TiSiC2 (P-4m2) by LDA => cell volume 91.11 Å³, number of formula units Z 2
SrZrNi4P4 (C2/m) by PET-OMat-S (machine-learned potential) => cell volume 282.7 Å³, number of atoms in the cell 20, volume per atom 14.14 Å³
La3Cd2Sn2 (Immm) by AM05 => cell volume (14 atoms) 416.6 Å³
Au5Hg8 (I-43m) by r²SCAN => cell volume 1070 Å³, number of atoms in the cell 52
Mn5Fe2Pd7 (P4/mmm) by GGA-PBEsol (remark: not the ground state) => cell volume 198.3 Å³, number of atoms in the cell 14
Hf2Ti5 (R-3m) by r²SCAN => cell volume (hexagonal axes) 799.7 Å³, number of formula units Z 6, volume per atom 19.04 Å³
CaMoO4 (I41/a) by PET-OMAD-S (machine-learned potential) => cell volume (24 atoms) 306.2 Å³
PdIn2 (Fm-3m) by r²SCAN => cell volume (Z = 4) 261.4 Å³
SmMnGe (P4/nmm) by PET-OMat-S (machine-learned potential) => cell volume 120.1 Å³, number of atoms in the cell 6
C2H4S2 (Pna21) by PET-OMAD-S+D3(BJ) (machine-learned potential) (remark: doubtful: it relaxed to a cell whose proportions differ from the given one's by over 8%) => cell volume 395.7 Å³, number of formula units Z 4
BeCd2S2Se (Imm2) by GGA-PBEsol => cell volume 262.3 Å³, number of formula units Z 2
wurtzite AlAs (P63mc) by GFN1-xTB (tight binding) => cell volume 86.76 Å³, number of atoms in the cell 4